DFT results

Y2Co5P2 (P4/mmm), -3% biaxial strain in the (001) plane / PBEsol+DMFT / largest local d moment surviving at long times in the paramagnet: 0.364 μ_B / maximum instantaneous local moment of a d shell: 1.439 μ_B / quasiparticle mass renormalisation: 1.485
orthorhombic Mo5W7 (Cmmm, #65) / PBEsol+DMFT / largest local d moment surviving at long times in the paramagnet: 0.032 μ_B / maximum instantaneous local moment of a d shell: 1.732 μ_B
HfCr2C2 (R-3m) / PBEsol+DMFT / largest local d moment surviving at long times in the paramagnet: 0.529 μ_B / maximum instantaneous local moment of a d shell: 2.023 μ_B / quasiparticle mass renormalisation: 1.508
Mn2Ni12InGa (I4/mmm) / PBEsol+DMFT / largest local d moment surviving at long times in the paramagnet: 3.418 μ_B / maximum instantaneous local moment of a d shell: 3.612 μ_B